Simulation summary

Mg<sub>4</sub>ZnSe<sub>5</sub> (magnesium zinc selenide) (R3m) was studied in r²SCANh, where its enthalpy of formation equals -1.38 eV per atom. A (1 1 0)-oriented surface of AuSnAs (gold tin arsenide) (C2) (terminated by As over Au and, on the other side, terminated by Sn over Au) was studied in r²SCAN+rVV10, where its mean E<sub>surf</sub> equals 0.88 J/m2 and its isotropic part of the mean tensile surface stress equals 0.2 N/m. intermetallic ZrNb<sub>7</sub> (R-3m) was studied in DFT-r2SCAN, where its shear modulus μ equals 19 GPa and its Young's modulus of elasticity equals 55 GPa. Within r²SCAN+rVV10, cubic Si(100) on an orthorhombic Bi<sub>2</sub>GeO<sub>5</sub>(110) substrate, coincidence cell 2 is found to have an interface separation energy of 1.48 J/m2, a minimum interfacial distance of 1.64 Å and an interface dipole of 1.64 eV. Within r²SCAN with HSE06 band edges, a Tb-for-Sm substitution (Tb_Sm) in Pb2SmAl3O8 (Pn-3m) (in the growth limit that most favours this defect) (remark: further charges may be stable; The perfect crystal gains by a distortion that a defect or a carrier set off in another calculation, so it is probably unstable at 0 K, and these numbers are for the undistorted form) is found to have a defect formation energy at the valence band maximum (q = 0) of 0.18 eV. Mn2Ir (Cmcm) was studied in PBEsol+DMFT at 600 K with a fixed double counting, where its proportion of states on the magnetic ions at the poorer edge of the DMFT band gap, defined as 0 if the gap is absent or set by a broad band equals 0.00 % and its average long-lived magnetic moment of the Mn atoms from DMFT equals 3.40 Bohr magnetons. Within DFT-r2SCAN, Mg<sub>2</sub>Hg<sub>3</sub>Zn<sub>2</sub>S<sub>7</sub> (magnesium mercury zinc sulfide) (R3m) is found to have an effective mass of electrons of 0.15 m₀. Within DFT-r2SCAN, Ge1 Ir2 Si1 (P2<sub>1</sub>/m) is found to have an ε<sub>2</sub> at 0.5 eV excluding the intraband (Drude) term of 25, an ε<sub>2</sub> at 0.75 eV excluding the intraband (Drude) term of 13, an ε<sub>2</sub> at 1 eV excluding the intraband (Drude) term of 11, an ε<sub>2</sub> at 1.25 eV excluding the intraband (Drude) term of 9.2, an ε<sub>2</sub> at 1.5 eV excluding the intraband (Drude) term of 9.3 and an ε<sub>2</sub> at 2 eV excluding the intraband (Drude) term of 9.5. intermetallic MoNiRu<sub>2</sub> (P4/mmm) was studied in DFT-r2SCAN, where its Mo 4d partial density of states at the Fermi level per eV per Mo atom equals 0.45, its Ni 3d partial density of states at the Fermi level per eV per Ni atom equals 0.38 and its Ru 4d partial density of states at the Fermi level per eV per Ru atom equals 0.62. Pd5PtAu2 (Pbam) was studied in DFT-r2SCAN, where its nearest-neighbour bond length d(Pd–Pt) equals 2.77 Å and its nearest-neighbour bond length d(Pd–Au) equals 2.79 Å. Within DFT-HSE06, Y<sub>3</sub>GaSe<sub>2</sub> (yttrium gallium selenide) (Immm) (+1% biaxial strain in the (001) plane) is found to have a DOS within ~0.2 eV of E<sub>F</sub> of 0.165 states/eV per atom, an E<sub>strain</sub> of 2.044 meV per atom and a mean in-plane stress (negative in compression) of 1.340 GPa. Within r²SCAN+rVV10, TlAg<sub>3</sub>TiTe<sub>4</sub> (thallium silver titanium telluride) (P-43m) is found to have a mean Bader atomic volume of thallium of 36.0 Å3, a mean Bader atomic volume of silver of 26.2 Å3, a mean Bader atomic volume of titanium of 12.3 Å3 and a mean Bader atomic volume of tellurium of 42.5 Å3. Mobile electrons in RbInTe<sub>2</sub> (rubidium indium telluride) (I4/mcm) was studied in r²SCAN + spin-orbit coupling, where its (PF/τ)_max (300 K) equals 11 ×10¹⁰ W/(m K² s), its (PF/τ)_max (600 K) equals 25 ×10¹⁰ W/(m K² s) and its (PF/τ)_max (900 K) equals 40 ×10¹⁰ W/(m K² s). Within r²SCAN+rVV10 with HSE06 band edges, P-3m1 PdTe2(0001) on I4/mmm SnF4(001) (remark: this method failed a lab check: a barrier's change between two metals on one substrate) is found to have a barrier height Φ<sub>Bn</sub> of 0.0663 eV and a barrier height Φ<sub>Bp</sub> of 5.48 eV. Mn1 O8 Pb2 Sb1 (C2/m) was studied in DFT-r2SCAN, where its electric field gradient V<sub>zz</sub> at Sb equals -9.99 ×10²¹ V/m², its Sb quadrupolar asymmetry parameter η<sub>Q</sub> equals 0.92, its magnitude of the Sb quadrupole coupling constant equals 131 MHz and its highest-frequency Sb NQR line equals 35.2 MHz. MgLa<sub>2</sub>SnO<sub>6</sub> (magnesium lanthanum tin oxide) (R-3) (+2.4% uniaxial strain along [0001]) was studied in DFT-r2SCAN, where its E<sub>strain</sub> equals 4.795 meV per atom and its axial stress under uniaxial loading (tensile positive) equals 4.901 GPa. Within PBEsol + spin-orbit coupling, Mg3PtAu2 (P4/mmm) is found to have an a-axis resistivity at room temperature of 8.1 μΩ·cm and an electrical resistivity along the c axis at room temperature of 9.8 μΩ·cm. Within DFT-r2SCAN, Al1 B3 Ba3 O9 (R-3) is found to have an elastic constant C<sub>15</sub> of 11.6 GPa. half-Heusler TiPdGe was studied in SevenNet-0+D3(BJ) (machine-learned potential), where its polycrystalline longitudinal sound velocity equals 4.575 km/s, its isotropic aggregate V<sub>S</sub> equals 1.177 km/s and its Debye temperature derived from elastic moduli equals 155.6 K. Within DFT-r2SCAN, intermetallic Hf<sub>2</sub>CuGa<sub>3</sub> (R-3m) is found to have a resistivity–mean free path product along the worst axis of 17.9 ×10⁻¹⁶ Ω m². Within DFT-r2SCAN, Ba5Ag2AuO (Cmc21) is found to have a n(O 2p) per atom summed over filled states of 5.3 and a normalized first moment of the occupied O 2p projected density of states about E<sub>F</sub> of -3.71 eV. Within DFT-r2SCAN, Y2Rh3PtSi4 (P-4m2) is found to have a plasma frequency of 4.16 eV, a v<sub>F</sub>,rms of 5.52 ×10⁵ m/s, a ρλ of 16.3 ×10⁻¹⁶ Ω m², a lowest plasma frequency ω<sub>p</sub> of 2.65 eV, a max. plasma freq. of 4.73 eV and a product of resistivity and electron mean free path along the most favourable axis of 12.4 ×10⁻¹⁶ Ω m². Within r²SCAN+rVV10, a-GeSiSe (atomic ratio Ge:Si:Se = 50:20:30) (remark: a learned potential made the glass; this method failed its lab check; its conductivities tend to be low) is found to have a thermal conductivity at 100 K from Allen-Feldman theory of 0.219 W/m-K, a thermal conductivity at 150 K from Allen-Feldman theory of 0.243 W/m-K, a thermal conductivity at 200 K from Allen-Feldman theory of 0.253 W/m-K, a thermal conductivity at 250 K from Allen-Feldman theory of 0.258 W/m-K, a thermal conductivity at 400 K from Allen-Feldman theory of 0.265 W/m-K and a thermal conductivity at 500 K from Allen-Feldman theory of 0.266 W/m-K. Cr<sub>3</sub>FeP<sub>4</sub> (chromium iron phosphide) (Pm) was studied in DFT-r2SCAN, where its resistivity–mean free path product along the worst axis equals 49.5 ×10⁻¹⁶ Ω m² and its spin polarization of the current equals 7 %.